Calculated properties

WC gives CuAu3In8 (space group Pm-3m) (remark: doubtful: it includes the strain energy of another functional's geometry) an enthalpy of mixing ΔH_mix from the Fm-3m end members AuIn2 and CuIn2 of -1.942 meV atom⁻¹.